DFT results

When SrGe2 (P-3m1) is calculated with r²SCAN, the strontium electric field gradient (Vzz) is 1.94 ×10²¹ V/m², the asymmetry parameter of the electric field gradient at Sr is 0.00, the Sr quadrupolar coupling constant CQ (absolute value) is 14.3 MHz, the highest Sr NQR frequency is 2.39 MHz, the germanium electric field gradient (Vzz) is -6.81 ×10²¹ V/m² and the asymmetry parameter of the electric field gradient at Ge is 0.00.
When Y12Co6Ga (#204) is calculated with r²SCAN, the gallium electric field gradient (Vzz) is 0.00 ×10²¹ V/m².
When Cr on In's site in Ba3In2P4 (C2/c) (in the growth that favours it most) is calculated with r2SCAN+rVV10 with HSE06 band edges, the formation energy E_f of the defect with charge -3 for a Fermi level at the top of the valence band is 5.41 eV.
We ran r²SCAN on Cu3MnSe2S2 (#5) and found that its vib. free energy (50 K) is 31 meV atom⁻¹, its vib. free energy (100 K) is 26 meV atom⁻¹, its vib. free energy (200 K) is 5 meV atom⁻¹, its vib. free energy (298 K) is -27 meV atom⁻¹, its vib. free energy (600 K) is -167 meV atom⁻¹ and its vib. free energy (1000 K) is -412 meV atom⁻¹.
When Ni2WCu (#123) is calculated with PET-OMAD-S (machine-learned potential), the second-order elastic constant C44 is 133.8 GPa, the isotropic Poisson ratio (VRH) is 0.324, the isotropic aggregate VP is 5.060 km s⁻¹, the vt (polycrystal) is 2.580 km s⁻¹ and the Debye temperature ΘD from the average sound velocity is 376.5 K.
We ran r2SCAN+rVV10 on K2CeYSe4 (P2/m) and found that its energy separation to the next valence band of the same spin is 1.50 eV and its E_VBM − E_VBM(opposite spin) is 1.51 eV.
We ran r²SCAN on TbRhZn (#62) and found that its hyperbolic bandwidth is 0.00 eV and its mean interband ε″ (800–2500 nm) is 37.
When Ca3Au (#63) is calculated with r²SCAN, the elastic modulus c11 is 43.6 GPa, the elastic modulus c12 is 23.1 GPa, the elastic modulus c13 is 24.4 GPa, the elastic modulus c22 is 36.3 GPa, the elastic modulus c23 is 16.6 GPa and the elastic modulus c33 is 35.9 GPa.
When LiPdAlF6 (#163) (evaluated at temperature T = 600 K) is calculated with r²SCAN, the upper cut-off frequency enclosing 50% of the integrated spectral thermal conductivity κ(ω) is 68 cm-1 and the upper cut-off frequency enclosing 90% of the integrated spectral thermal conductivity κ(ω) is 139 cm-1.
When a Zr3Lu/a-HfO2 stack is calculated with r2SCAN with HSE06 band edges (remark: a learned potential made the glass; doubtful), the hole barrier height is 4.534 eV.
We ran r²SCAN on Sm4Mg3Co2 (P2/m) and found that its elastic modulus c44 is 34.0 GPa, its elastic modulus c55 is 30.7 GPa, its elastic modulus c66 is 27.3 GPa, its elastic modulus c15 is 4.2 GPa, its elastic modulus c25 is 2.8 GPa and its elastic modulus c35 is 0.3 GPa.
We ran r²SCAN on ScPtCu2 (#59) and found that its mean interband ε″ (800–2500 nm) is 27.